DFT results

Formula; Space group; System; Method; Remark; Result
AlNi₉Mn₂; P4/mmm, No. 123; -; r2SCAN; -; "width of the photon-energy range with hyperbolic dispersion 0.00 eV; average interband contribution to Im(ε) in the 800–2500 nm range 33"
Sn₃Rh₄Mg; I4/mmm, No. 139; -; r2SCAN; -; E_f -0.48 eV/atom
Ag₂TiSb; P4/mmm, No. 123; -; PBEsol; -; bulk modulus 114 GPa
CaP₂N₄; Cc, No. 9; p-type carriers; r²SCAN + spin-orbit coupling; -; "thermopower at 300 K for a doping level of 1e+18 cm⁻³ 614 uV/K; thermopower at 300 K for a doping level of 1e+19 cm⁻³ 416 uV/K; thermopower at 300 K for a doping level of 1e+20 cm⁻³ 228 uV/K; thermopower at 300 K for a doping level of 1e+21 cm⁻³ 86 uV/K"
Ni₂ScY₂; C2/m, No. 12; -; r2SCAN; -; atomic volume 21.1 Å^3/atom
ZnV3O8; Iba2; (010) surface, ending in half a plane of O over half a plane of O and O; r²SCAN+U; -; sphere-integrated magnetic moment of the topmost vanadium atoms 0.01 μ_B
Zn₂Cd₂S₃Te; R3m, No. 160; -; LAK; doubtful: it includes the strain energy of another functional's geometry; E_f -0.82 eV/atom
ordered SrSe₀.₈Te₀.₂; I4/m, No. 87; -; PET-OMat-S+D3(BJ) (machine-learned potential); -; "frequency of the lowest Γ-point optical mode (negative values denote imaginary frequencies) 61.66 1/cm; orientation-averaged phonon thermal conductivity at 300 K 6.755 W m-1 K-1; lattice thermal conductivity perpendicular to the c axis at 300 K 6.309 W m-1 K-1; lattice thermal conductivity κL along c at 300 K 7.647 W m-1 K-1; directionally averaged lattice thermal conductivity at 300 K without isotope scattering 6.924 W m-1 K-1"
RhCa₂B₁₀; Pbam, No. 55; -; r2SCAN; -; average interband contribution to Im(ε) in the 800–2500 nm range 9.7
2H-molybdenum(IV) sulfide; -; interstitial nickel (Niᵢ); r²SCAN+rVV10 with HSE06 band edges; further charges may be stable; "(+/0) charge transition level above the VBM 0.16 eV; donor ionization energy (+/0) 1.31 eV"
calcium nickel nitride; P4₂/mmc, No. 131; -; PBEsol; -; bulk modulus 118 GPa
terbium hexaboride; Pm-3m, No. 221; -; r2SCAN; -; "ε2^inter(3 eV) 5.6; ε2^inter(5 eV) 8.6"
Zr₃Y₄O₁₂; P-1, No. 2; -; r2SCAN; -; ΔE(VB1–VB2) 0.00 eV
Co₃Fe₅; I4/mmm, No. 139; -; r2SCAN; -; bulk modulus 207 GPa
InYGe₂; P4/mmm, No. 123; -; r2SCAN; -; "ε2^inter(0.5 eV) 71; ε2^inter(0.75 eV) 53; ε2^inter(1 eV) 39; ε2^inter(1.25 eV) 38; ε2^inter(1.5 eV) 27; ε2^inter(2 eV) 16"
La3InTe6; Cmc21; -; r²SCAN+rVV10; -; "electron density-of-states effective mass 1.2 m_0; Nc at 300 K 3.2e+19 per cm³; energy difference between the first and second conduction bands 0.08 eV; effective mass of holes 0.55 m_0; hole DOS mass mdh 1.0 m_0; valence band effective density of states Nv at 300 K 2.5e+19 per cm³"
Al₂CoCu₂Nb; Pmma, No. 51; -; PBEsol; -; atomic volume 12.9 Å^3/atom
Li2PmTbTe4; P2/m; -; r²SCAN+rVV10; -; "mean Bader basin volume V_Bader of Li 4.3 Å^3; mean Bader basin volume V_Bader of Pm 20.2 Å^3; mean Bader basin volume V_Bader of Tb 18.2 Å^3; mean Bader basin volume V_Bader of Te 46.4 Å^3"
UBa₂Li₂S₅; C2/m, No. 12; T = 300 K; r2SCAN; -; "κL along a in a single 100 nm grain 1.4 W m-1 K-1; intragrain lattice thermal conductivity along b for a grain size of 100 nm 2.9 W m-1 K-1; lattice thermal conductivity along the c axis within a single 100 nm grain 1.1 W m-1 K-1"
In₂N; R-3m, No. 166; constrained to the Sc₂N lattice; LDA (VWN); -; near-Fermi-level density of states (DOS, window half-width ≈ 0.2 eV) 0.282 states/eV per atom
Ag₄SiTe₅; I4, No. 79; -; r²SCAN+rVV10; -; "reflectance dip wavelength 500 nm; R_min at the reflectivity dip 33 %"
ordered IrSb₂.₂₅As₀.₇₅; R3, No. 146; -; r2SCAN; -; E_f -0.40 eV/atom
strontium copper tungstate; I4/mmm, No. 139; -; r2SCAN; -; magnetization M 0.10 Bohr magnetons per atom
Ta2RhPt; I4/mmm; -; r2SCAN; -; "D(EF) with spin-orbit interaction 0.63 per eV per atom; binding energy per atom relative to free atoms (SOC included) 6.98 eV/atom"
Pt on BeTe(110); -; -; r2SCAN; -; interfacial energy -0.535 J/m^2
Ba2MgSi2O7; C2/c; Mg vacancy; r²SCAN with HSE06 band edges; -; "ZPL position for electron capture by a center of charge -1 3.65 eV; lattice reorganization energy λ (e⁻ capture, initial q = -1) 1.30 eV; average vibrational quantum for electron capture by a centre of charge -1 73 meV; lower bound to the Huang-Rhys S factor for electron capture at a centre in charge state -1 17.8; classical barrier for nonradiative electron capture in the -1 charge state 1.06 eV; Eem (radiative e⁻ capture, initial charge -1) 2.35 eV"
ordered Hg₀.₅Zn₀.₅S; Pmc2₁, No. 26; -; r2SCAN; without LO-TO splitting; ω_max(Γ) 323 1/cm
Ca2NF; R3m; -; r2SCAN; -; "Vzz at the N nucleus 0.72 ×10²¹ V/m²; N-site field-gradient asymmetry parameter 0.00; N quadrupolar coupling constant CQ (absolute value) 0.357 MHz; highest pure quadrupole resonance frequency of nitrogen 0.267 MHz; Vzz at the F nucleus -1.34 ×10²¹ V/m²; F-site field-gradient asymmetry parameter 0.00"
AcSbOS₂; P4/nmm, No. 129; -; HSE06; -; computed bandgap 0.67 eV
amorphous O₀.₅₇₁₄Al₀.₂₈₅₇Mg₀.₁₄₂₉; -; yttrium-for-aluminum substitution (Y(Al)), averaged over sites; HSE06; "this method failed its lab check; a learned potential made the glass; the carrier often lies away from the defect"; "(+/0) charge transition level above the VBM 0.72 eV; donor ionization energy (+/0) 4.45 eV"
Fe₅N; C2/m, No. 12; -; r2SCAN; -; E_f -0.02 eV/atom
Ni13Zn3; Amm2; -; r2SCAN; -; E_f -0.07 eV/atom